[r²SCAN] LiZnPS4 (No. 82), at a temperature of 600 K: lattice thermal conductivity = 2.2 W/(m K), isotopically pure lattice thermal conductivity = 2.2 W/(m K), lattice thermal conductivity in 100 nm grains = 1.6 W/(m K), lattice thermal diffusivity = 1.2 mm²/s, isochoric heat capacity = 1.85 MJ/(m³ K), heat capacity weighted anharmonic linewidth percent of frequency = 4.8
[r²SCAN] Ca2Mg2GeSi (No. 99), at a temperature of 300 K: lattice thermal conductivity = 4.6 W/(m K), isotopically pure lattice thermal conductivity = 4.8 W/(m K), lattice thermal conductivity in 100 nm grains = 3.4 W/(m K), lattice thermal diffusivity = 2.8 mm²/s, isochoric heat capacity = 1.64 MJ/(m³ K), heat capacity weighted anharmonic linewidth percent of frequency = 1.2
[r²SCAN] double perovskite Ba2InTaO6, at a temperature of 300 K: lattice thermal conductivity = 6.7 W/(m K), isotopically pure lattice thermal conductivity = 6.7 W/(m K), lattice thermal conductivity in 100 nm grains = 5.0 W/(m K), lattice thermal diffusivity = 2.8 mm²/s, isochoric heat capacity = 2.39 MJ/(m³ K), heat capacity weighted anharmonic linewidth percent of frequency = 2.1
[r²SCAN] Ba2GeO4 (No. 62), at a temperature of 600 K: lattice thermal conductivity = 1.0 W/(m K), isotopically pure lattice thermal conductivity = 1.0 W/(m K), lattice thermal conductivity in 100 nm grains = 0.93 W/(m K), lattice thermal diffusivity = 0.52 mm²/s, isochoric heat capacity = 1.98 MJ/(m³ K), heat capacity weighted anharmonic linewidth percent of frequency = 7.9
[r²SCAN] LiSr2SiO4F (No. 11), at a temperature of 300 K: lattice thermal conductivity (a) = 1.2 W/(m K), lattice thermal conductivity (b) = 1.6 W/(m K), lattice thermal conductivity (c) = 1.4 W/(m K)
[r²SCAN] Ca2Sc2Si2O (I4/mmm), at 600 K (remark: metallic, and in good metals electrons carry most of the heat; the lattice part leaves out scattering by electrons, so may be too high): lattice thermal conductivity = 3.9 W/(m K), isotopically pure lattice thermal conductivity = 4.0 W/(m K), lattice thermal conductivity in 100 nm grains = 2.9 W/(m K), lattice thermal diffusivity = 2.0 mm²/s, isochoric heat capacity = 1.97 MJ/(m³ K), heat capacity weighted anharmonic linewidth percent of frequency = 3.4
[r²SCAN] Mg2ZnSe2S (No. 36), at a temperature of 300 K: lattice thermal conductivity = 11 W/(m K), isotopically pure lattice thermal conductivity = 11 W/(m K), lattice thermal conductivity in 100 nm grains = 4.9 W/(m K), lattice thermal diffusivity = 6.7 mm²/s, isochoric heat capacity = 1.59 MJ/(m³ K), heat capacity weighted anharmonic linewidth percent of frequency = 1.1
[r²SCAN] NaBaP3O9 (No. 19), at a temperature of 600 K: lattice thermal conductivity = 0.74 W/(m K), isotopically pure lattice thermal conductivity = 0.75 W/(m K), lattice thermal conductivity in 100 nm grains = 0.71 W/(m K), lattice thermal diffusivity = 0.29 mm²/s, isochoric heat capacity = 2.53 MJ/(m³ K)
[r2SCAN+U] magnesium nickel fluoride (MgNiF6) (No. 148), at a temperature of 600 K: lattice thermal conductivity (a) = 4.3 W/(m K), lattice thermal conductivity (b) = 4.3 W/(m K), lattice thermal conductivity (c) = 5.7 W/(m K)
[r²SCAN] matlockite-type TbOCl, at a temperature of 600 K: lattice thermal conductivity (a) = 3.8 W/(m K), lattice thermal conductivity (b) = 3.8 W/(m K), lattice thermal conductivity (c) = 0.84 W/(m K)
[r²SCAN] Ag6GeO4(SO4) (No. 141), at a temperature of 300 K: lattice thermal conductivity (a) = 1.0 W/(m K), lattice thermal conductivity (b) = 1.0 W/(m K), lattice thermal conductivity (c) = 1.1 W/(m K)
[r²SCAN] PdAuTeO6 (No. 15), at a temperature of 300 K: lattice thermal conductivity (a) = 13 W/(m K), lattice thermal conductivity (b) = 14 W/(m K), lattice thermal conductivity (c) = 5.8 W/(m K)
[r²SCAN] α-IrSn4, at a temperature of 600 K (remark: metallic, and in good metals electrons carry most of the heat; the lattice part leaves out scattering by electrons, so may be too high): lattice thermal conductivity = 1.6 W/(m K), isotopically pure lattice thermal conductivity = 1.6 W/(m K), lattice thermal conductivity in 100 nm grains = 1.1 W/(m K), lattice thermal diffusivity = 0.88 mm²/s, isochoric heat capacity = 1.76 MJ/(m³ K), heat capacity weighted anharmonic linewidth percent of frequency = 3.2
[r²SCAN] ZnAl2SiO6 (No. 15), at a temperature of 600 K: lattice thermal conductivity (a) = 4.3 W/(m K), lattice thermal conductivity (b) = 1.9 W/(m K), lattice thermal conductivity (c) = 2.8 W/(m K)
[r²SCAN] Y6TeO12 (No. 148), at a temperature of 600 K: lattice thermal conductivity = 3.3 W/(m K), isotopically pure lattice thermal conductivity = 3.3 W/(m K), lattice thermal conductivity in 100 nm grains = 2.6 W/(m K), lattice thermal diffusivity = 1.2 mm²/s, isochoric heat capacity = 2.85 MJ/(m³ K), heat capacity weighted anharmonic linewidth percent of frequency = 3.6
[r²SCAN] barium copper oxide (BaCuO2) (No. 63), at a temperature of 600 K: lattice thermal conductivity (a) = 2.0 W/(m K), lattice thermal conductivity (b) = 2.5 W/(m K), lattice thermal conductivity (c) = 3.9 W/(m K)